Simulation summary

- MgZn₂SSe₂ in I4̄m2: PBE cell volume V (Z = 2) 280.9 Å³
- Te (tellurium) in I4/mmm: PBE cell volume V 79.10 Å³, number of atoms in the cell 2, volume per atom 39.55 Å³
- NbW₃TiN₅ in P3m1: MACE-MPA-0 (machine-learned potential) cell volume V 100.1 Å³, number of formula units Z 1, volume per atom 10.01 Å³
- Na₂Sr(CO₃)₂ in R3̄: r²SCAN cell volume V (hexagonal axes) 424.1 Å³, number of atoms in the cell 33, volume per atom 12.85 Å³
- Li₂MgGa in F4̄3m: PBE cell volume V (16 atoms) 278.9 Å³
- Pt3BiSb2 in Cmcm: HSE06 cell volume V 511.7 Å³, number of formula units Z 4, volume per atom 21.32 Å³
- Li₄GdHg₄ in I4/mmm: r²SCAN cell volume V 351.0 Å³, number of formula units Z 2, volume per atom 19.50 Å³
- Ra₈SnO₆ in I4/mmm: r²SCAN cell volume V (60 atoms) 1709 Å³